Computed values

DFT (r2SCAN) run on tetragonal Ca2GaNbO6 (calcium gallium niobium oxide) (I4/m) (remark: doubtful) finished: directionally averaged hole effective mass (harmonic mean) = 2.056 m0